When Nb2ZrHfO8 (space group No. 6) is calculated with WC, the cell volume V (12 atoms) is 131.8 Å³.
We ran rSCAN on PbSnSeTe (space group No. 119) and found that its volume of the conventional unit cell is 499.4 Å³ and its number of atoms in the cell is 16.
We ran MACE-MPA-0 (machine-learned potential) on NiPdSi2 (space group No. 31) and found that its cell volume V is 107.9 Å³ and its number of atoms in the cell is 8.
We ran DFT (PBE) on Hg2MgN2 (space group No. 164) and found that its conventional cell volume is 73.44 Å³, its number of atoms in the cell is 5 and its volume per atom is 14.69 Å³.
When Ba3Tl2O6 (space group No. 139) is calculated with DFT (r2SCAN), the unit cell volume (Z = 2) is 405.9 Å³.
When Ir3HfCa2 (space group No. 194) is calculated with PET-OMat-S (machine-learned potential), the volume of the unit cell is 234.7 Å³, the number of atoms in the cell is 12 and the volume per atom is 19.56 Å³.
We ran revPBE+D3(BJ) on ZnMgO2 (space group No. 156) and found that its cell volume is 47.89 Å³, its number of formula units Z is 1 and its volume per atom is 11.97 Å³.
We ran DFT (PBEsol) on Bi2GaIn (space group No. 115) and found that its unit-cell volume is 139.0 Å³, its number of atoms in the cell is 4 and its volume per atom is 34.74 Å³.